{"formula": "film of NiAl(110) on rhombohedral BaTiO3(11-20), lattice match 2", "xc": "r²SCAN+rVV10", "shortest nearest-neighbor distance across the interface [Å]": 1.79, "interface dipole Δ [eV]": 1.32}
{"formula": "trigonal Mg4Sb2O9", "sg": "P-3c1, #165", "case": "Mg on the Sb site (Mg_Sb), at the chemical potential limit most favorable to the defect", "xc": "r²SCAN with HSE06 band edges", "remark": "further charges may be stable", "defect formation energy ΔH_D,q (q = -2, E_F = E_V) [eV]": 9.38, "defect formation energy ΔH_D,q (q = -3, E_F = E_V) [eV]": 12.90}